Simulation summary

| Formula | Symmetry | System | Theory | Remark | Result |
|---|---|---|---|---|---|
| CaIrZnSn | Cmc21 | - | r²SCAN | - | ε′(633 nm) -5.6; ε″(633 nm) 11 |
| Cu3(PO4)2 | R3 | - | r²SCAN+U | - | computed E_gap 1.8 eV |
| Ti4Cr3C2N5 | R3m | at the lattice parameters of Hf4Cr3C2N5 | r²SCAN | - | near-Fermi-level density of states (DOS, window half-width ≈ 0.4 eV) 0.421 states/eV per atom; spin polarization around the Fermi energy 27.91 %; largest on-site spin moment 2.955 μ_B |
| cubic diamond (C) | - | substitutional Te | r²SCAN with HSE06 band edges | - | E(2+/+) - E_VBM 3.12 eV; E_CBM - E(2+/+) 2.19 eV; E(+/0) - E_VBM 4.06 eV; E_CBM - E(+/0) 1.25 eV; E(0/−) - E_VBM 5.12 eV; E_CBM - E(0/−) 0.18 eV |
| CaTiO3 | R-3c | - | r²SCAN | - | CBM effective mass 0.86 m_0 |
| Fr2NaAsO4 | P21/m | - | r²SCAN | - | electric field gradient V_zz at Na 0.51 ×10²¹ V/m²; quadrupole asymmetry parameter for sodium 0.39; modulus of the sodium nuclear quadrupole coupling e²Qq/h 1.28 MHz; highest nuclear quadrupole resonance frequency of sodium 0.658 MHz; electric field gradient V_zz at As -1.34 ×10²¹ V/m²; quadrupole asymmetry parameter for arsenic 0.22 |
| PtTiF7 | P1 | - | r²SCAN+rVV10 | - | enthalpy of formation -2.6 eV per atom |
| CsRbPb2F6 | Pm | - | PBEsol | doubtful | length of lattice vector c 8.209 Å |